Task: estimate the hybrid DFT (HSE06) result for Sc₃Se₂S (space group Immm, No. 71).
Answer: unit cell volume 231.7 Å³, number of atoms in the cell 12 and volume per atom 19.31 Å³

Task: estimate the SCAN result for Mn₂Mo₃O₈ (space group P6₃mc, No. 186).
Answer: unit cell volume 294.6 Å³, number of formula units Z 2 and volume per atom 11.33 Å³

Q: What does GFN1-xTB (tight binding) give for WMo₃S₆Se₂ (space group P6̄m2, No. 187) (remark: doubtful: it relaxed to a cell whose proportions differ from the given one's by over 8%)?
A: The unit cell volume (12 atoms) is 216.7 Å³ and the volume per atom is 18.06 Å³.

Q: What does DFT-PBEsol give for W2IrCu (space group Pmm2)?
A: The unit cell volume is 56.75 Å³ and the number of formula units Z is 1.

Q: What does DFT (r2SCAN) give for PdNbO₄ (space group I4₁md, No. 109)?
A: The unit cell volume is 281.0 Å³ and the number of atoms in the cell is 24.

Q: What does DFT (r2SCAN) give for NiAs-type PtSn (space group P63/mmc)?
A: The unit cell volume (Z = 2) is 81.19 Å³.

Task: estimate the DFT-PBE result for Sb2O2(SO4) (space group P21212).
Answer: unit cell volume (Z = 2) 370.1 Å³

Task: estimate the r²SCAN+U+rVV10 result for (H₃O)PbFe₅(HSO₄)₆(SO₄)₆ (space group P1, No. 1).
Answer: unit cell volume 913.5 Å³ and number of formula units Z 1

Q: What does r²SCAN+rVV10 give for C₁₀H₁₀CaO₈S₂ (space group P1̄, No. 2)?
A: The unit cell volume (62 atoms) is 667.7 Å³.

Q: What does r²SCAN+D3(BJ)-ATM give for LiCaTlSn (space group F4̄3m, No. 216)?
A: The unit cell volume (16 atoms) is 397.8 Å³.

Task: estimate the PBE+U result for marcasite FeTe₂ (space group Pnnm, No. 58).
Answer: unit cell volume 164.2 Å³ and number of atoms in the cell 6

Task: estimate the PET-OMAD-S+D3(BJ) (machine-learned potential) result for Ti₂SiN₄ (space group I4̄2d, No. 122).
Answer: unit cell volume 290.7 Å³ and number of atoms in the cell 28

Q: What does DFT (r2SCAN) give for LaZnIn₅ (space group P4/mmm, No. 123)?
A: The unit cell volume is 179.7 Å³ and the number of atoms in the cell is 7.

Task: estimate the r²SCAN+rVV10 result for KAuTe₂ (space group P4/mbm, No. 127).
Answer: unit cell volume (Z = 2) 261.4 Å³

Task: estimate the DFT-PBE result for Ti₃Co₂NiSi₃ (space group Amm2, No. 38).
Answer: unit cell volume 234.9 Å³, number of formula units Z 2 and volume per atom 13.05 Å³

Task: estimate the r²SCAN+D3(BJ) result for Sb₄Te₃ (space group R3̄m, No. 166).
Answer: unit cell volume (hexagonal axes) 1346 Å³, number of atoms in the cell 42 and volume per atom 32.04 Å³

Q: What does PET-OMAD-S (machine-learned potential) give for Cd₅SSe₃Te (space group R3m, No. 160)?
A: The unit cell volume (hexagonal axes) is 857.0 Å³ and the number of formula units Z is 3.

Task: estimate the r²SCAN0 result for SrZrO₃ (space group Pnma, No. 62).
Answer: unit cell volume (Z = 4) 273.8 Å³

Task: estimate the DFT (r2SCAN) result for Ni₄SnSb₁₂ (space group Im3̄, No. 204).
Answer: unit cell volume (Z = 2) 791.9 Å³

Task: estimate the DFT (LDA) result for rocksalt GeTe.
Answer: unit cell volume 204.1 Å³ and number of atoms in the cell 8

Q: What does r²SCAN+U give for NiSn(OH)₆ (space group P2₁, No. 4)?
A: The unit cell volume is 223.7 Å³, the number of formula units Z is 2 and the volume per atom is 7.990 Å³.

Task: estimate the hybrid DFT (HSE06) result for Ba₂OsBiO₆ (space group R3̄, No. 148) (remark: not the ground state).
Answer: unit cell volume (hexagonal axes, Z = 3) 458.0 Å³ and volume per atom 15.27 Å³

Q: What does DFT (r2SCAN) give for Zn₃Al (space group P6̄m2, No. 187)?
A: The unit cell volume is 59.68 Å³ and the number of atoms in the cell is 4.

Task: estimate the DFT (r2SCAN) result for Zr₃AlC (space group Cmcm, No. 63).
Answer: unit cell volume 364.0 Å³ and number of atoms in the cell 20

Task: estimate the rSCAN result for B2 AgMg.
Answer: unit cell volume 36.18 Å³ and number of formula units Z 1

Task: estimate the r²SCAN+rVV10 result for Tb(SeO3)Cl (space group Pnma).
Answer: unit cell volume 437.8 Å³, number of atoms in the cell 24 and volume per atom 18.24 Å³

Q: What does DFT (r2SCAN) give for Na₃AlH₆ (space group P2₁/c, No. 14)?
A: The unit cell volume is 223.2 Å³ and the number of formula units Z is 2.

Task: estimate the r²SCAN+SOC result for Ca₂LaInN (space group P4/mmm, No. 123).
Answer: unit cell volume 125.4 Å³, number of formula units Z 1 and volume per atom 25.07 Å³

Task: estimate the DFT (r2SCAN) result for LiCaNi₂P₂ (space group P3̄m1, No. 164).
Answer: unit cell volume (Z = 1) 85.68 Å³

Q: What does DFT (r2SCAN) give for AgCNTe (space group Pnnm)?
A: The unit cell volume is 412.1 Å³, the number of formula units Z is 4 and the volume per atom is 25.75 Å³.

Q: What does DFT-PBEsol give for Nb₃VO₈ (space group Pm, No. 6) (remark: doubtful)?
A: The unit cell volume (Z = 1) is 144.4 Å³.

Task: estimate the DFT (r2SCAN) result for BaBi₅ (space group Immm, No. 71).
Answer: unit cell volume (Z = 2) 423.4 Å³